[DFT-r2SCAN] BaHfAu2Ga2 in #187: average imaginary part of the interband relative permittivity (800–2500 nm) = 19
[DFT-r2SCAN] PuRh2Si2 in #139: average imaginary part of the interband relative permittivity (800–2500 nm) = 40
[DFT-r2SCAN] LaMg2Ga6 in #191: average imaginary part of the interband relative permittivity (800–2500 nm) = 28
[r2SCAN+rVV10] BaBiAs in #12: average imaginary part of the interband relative permittivity (800–2500 nm) = 22
[r2SCAN+rVV10] LaZnBi2 in #139: average imaginary part of the interband relative permittivity (800–2500 nm) = 28
[DFT-r2SCAN] Sc2HfIr3Ge3 in Amm2: average imaginary part of the interband relative permittivity (800–2500 nm) = 18
[DFT-r2SCAN] La2Pt3AlSn4 in P-4m2: average imaginary part of the interband relative permittivity (800–2500 nm) = 23
[DFT-r2SCAN] ordered Hf0.5Zr1.5InC in #156: average imaginary part of the interband relative permittivity (800–2500 nm) = 21
[DFT-r2SCAN] HfIr4Zn2Sn in #123: average imaginary part of the interband relative permittivity (800–2500 nm) = 36
[DFT-r2SCAN] MgPd4 in #87: average imaginary part of the interband relative permittivity (800–2500 nm) = 51
[DFT-r2SCAN] Ca2Rh4PtB4 in #69: average imaginary part of the interband relative permittivity (800–2500 nm) = 24
[r2SCAN+rVV10] NiV2Se6 in #12: average imaginary part of the interband relative permittivity (800–2500 nm) = 13
[DFT-r2SCAN] C14 CeOs2 in #194: average imaginary part of the interband relative permittivity (800–2500 nm) = 63
[DFT-r2SCAN] TiVN in #14: average imaginary part of the interband relative permittivity (800–2500 nm) = 42
[DFT-r2SCAN] MoFeB2 in #38: average imaginary part of the interband relative permittivity (800–2500 nm) = 34
[DFT-r2SCAN] CoPd2Cu in #166: average imaginary part of the interband relative permittivity (800–2500 nm) = 37